| Formula | Space group | Theory | Remark | Result |
|---|---|---|---|---|
| zincblende cadmium sulfide | - | PET-OMAD-S (machine-learned potential) | - | unit cell volume 197.9 Å³; number of atoms in the cell 8 |
| La6Pt4Sn | Cmcm | r2SCAN | - | unit cell volume 1318 Å³; number of formula units Z 4; volume per atom 29.96 Å³ |
| β-molybdenum diboride | R-3m | r2SCAN | - | unit cell volume (hexagonal axes, 18 atoms) 164.7 Å³ |
| ZrCr2MoN4 | P3m1 | PBEsol | not the ground state | unit cell volume (Z = 1) 76.83 Å³ |
| BAlAsSb | R3m | PET-OMAD-S (machine-learned potential) | - | unit cell volume (hexagonal axes) 243.8 Å³; number of atoms in the cell 12 |
| FePt | R-3m | SevenNet-l3i5 (machine-learned potential) | - | unit cell volume (hexagonal axes) 85.92 Å³; number of atoms in the cell 6 |
| LuCuO3 | Pnma | r²SCAN+U | - | unit cell volume 217.2 Å³; number of atoms in the cell 20 |
| MnSeF | P3m1 | r²SCAN+rVV10 | - | unit cell volume (Z = 1) 52.33 Å³; volume per atom 17.44 Å³ |